Calculated properties

Within optB86b-vdW, Te3I2 (C2/m, No. 12) is found to have a total magnetic moment per atom of 0.00 μB/atom.